| crystal | method | remark | ε_s |
|---|---|---|---|
| melt-quenched amorphous IGO (Ga:In = 95:5) | r2SCAN | a learned potential made the glass | 11.208 |
| amorphous Sn50Zn50 oxide | r2SCAN | a learned potential made the glass | 14.181 |
| melt-quenched amorphous silicon zirconium boron oxide (Si0.74Zr0.18B0.08O1.96) | r2SCAN | a learned potential made the glass | 5.211 |
| amorphous Ge27S28Te24Se21 | r2SCAN | a learned potential made the glass | 10.294 |
| melt-quenched amorphous silicon lanthanum hafnium oxide (Si0.53La0.3Hf0.17O1.85) | r2SCAN | a learned potential made the glass | 11.636 |
| melt-quenched amorphous silicon aluminum yttrium oxide (Si0.57Al0.27Y0.16O1.785) | r2SCAN | a learned potential made the glass | 7.01 |
| amorphous Ta75Ga25 oxide | r2SCAN | a learned potential made the glass | 16.162 |
| melt-quenched amorphous hafnium silicon aluminum oxide (Hf0.67Si0.27Al0.06O1.97) | r2SCAN | a learned potential made the glass | 14.215 |